DFT results

When cubic Cl6 Pt1 Rb2 (space group Fm3̄m, no. 225) is calculated with r²SCAN+rVV10, the Pugh ratio (K/G) is 1.76, the longitudinal sound velocity vL is 2.90 km s⁻¹, the transverse sound velocity is 1.65 km s⁻¹, the average sound speed v_avg is 1.83 km s⁻¹, the Debye temperature θD is 183 K and the theoretical minimum κL is 0.39 W/mK. We ran r²SCAN+rVV10 on monoclinic Bi1 K2 Te4 Y1 (space group P2/m, no. 10) and found that its Pugh ratio (K/G) is 1.64, its longitudinal sound velocity vL is 3.30 km s⁻¹, its transverse sound velocity is 1.92 km s⁻¹, its average sound speed v_avg is 2.13 km s⁻¹, its Debye temperature θD is 192 K and its theoretical minimum κL is 0.37 W/mK. When Sr6Sn2NSe (space group Fm-3m) is calculated with r²SCAN+rVV10 (remark: metallic, and in good metals electrons carry most of the heat), the Pugh ratio (K/G) is 1.63, the longitudinal sound velocity vL is 4.08 km s⁻¹, the transverse sound velocity is 2.37 km s⁻¹, the average sound speed v_avg is 2.63 km s⁻¹, the Debye temperature θD is 245 K and the theoretical minimum κL is 0.48 W/mK. We ran r²SCAN on orthorhombic In1 Pd1 Ti1 (space group Cmcm, no. 63) (remark: metallic, and in good metals electrons carry most of the heat) and found that its Pugh ratio (K/G) is 2.88, its longitudinal sound velocity vL is 4.63 km s⁻¹, its transverse sound velocity is 2.25 km s⁻¹, its average sound speed v_avg is 2.53 km s⁻¹, its Debye temperature θD is 291 K and its theoretical minimum κL is 0.76 W/mK. When monoclinic Au1 O6 Sb2 (space group P2₁/c, no. 14) is calculated with r²SCAN, the Pugh ratio (K/G) is 2.30, the longitudinal sound velocity vL is 5.59 km s⁻¹, the transverse sound velocity is 2.93 km s⁻¹, the average sound speed v_avg is 3.28 km s⁻¹, the Debye temperature θD is 423 K and the theoretical minimum κL is 1.2 W/mK. When BaSr2As4 (space group Fdd2) is calculated with r²SCAN+rVV10, the Pugh ratio (K/G) is 1.69, the longitudinal sound velocity vL is 3.83 km s⁻¹, the transverse sound velocity is 2.20 km s⁻¹, the average sound speed v_avg is 2.45 km s⁻¹, the Debye temperature θD is 235 K and the theoretical minimum κL is 0.48 W/mK. We ran r²SCAN on orthorhombic C2 Co1 Zr4 (space group Cmcm, no. 63) (remark: metallic, and in good metals electrons carry most of the heat) and found that its Pugh ratio (K/G) is 1.62, its longitudinal sound velocity vL is 6.58 km s⁻¹, its transverse sound velocity is 3.83 km s⁻¹, its average sound speed v_avg is 4.25 km s⁻¹, its Debye temperature θD is 505 K and its theoretical minimum κL is 1.3 W/mK. We ran r²SCAN on Pd16Se7 (space group I-43m) (remark: metallic, and in good metals electrons carry most of the heat) and found that its Pugh ratio (K/G) is 4.52, its longitudinal sound velocity vL is 4.18 km s⁻¹, its transverse sound velocity is 1.73 km s⁻¹, its average sound speed v_avg is 1.95 km s⁻¹, its Debye temperature θD is 225 K and its theoretical minimum κL is 0.64 W/mK. We ran r²SCAN+rVV10 on C2H10MgN8O4 (space group P21/c) and found that its Pugh ratio (K/G) is 2.64, its longitudinal sound velocity vL is 5.08 km s⁻¹, its transverse sound velocity is 2.55 km s⁻¹, its average sound speed v_avg is 2.86 km s⁻¹, its Debye temperature θD is 412 K and its theoretical minimum κL is 1.3 W/mK. When orthorhombic Cu4 La3 Zn4 (space group Immm, no. 71) is calculated with r²SCAN (remark: metallic, and in good metals electrons carry most of the heat), the Pugh ratio (K/G) is 5.83, the longitudinal sound velocity vL is 3.55 km s⁻¹, the transverse sound velocity is 1.33 km s⁻¹, the average sound speed v_avg is 1.51 km s⁻¹, the Debye temperature θD is 165 K and the theoretical minimum κL is 0.47 W/mK. We ran r²SCAN on Ti3Pd2Al2 (space group R-3m) (remark: metallic, and in good metals electrons carry most of the heat) and found that its Pugh ratio (K/G) is 3.35, its longitudinal sound velocity vL is 5.45 km s⁻¹, its transverse sound velocity is 2.52 km s⁻¹, its average sound speed v_avg is 2.84 km s⁻¹, its Debye temperature θD is 337 K and its theoretical minimum κL is 0.93 W/mK. We ran r²SCAN+rVV10 on tetragonal Cl5 Rb4 Tl1 (space group I4/m, no. 87) and found that its Pugh ratio (K/G) is 2.37, its longitudinal sound velocity vL is 2.97 km s⁻¹, its transverse sound velocity is 1.54 km s⁻¹, its average sound speed v_avg is 1.73 km s⁻¹, its Debye temperature θD is 158 K and its theoretical minimum κL is 0.32 W/mK.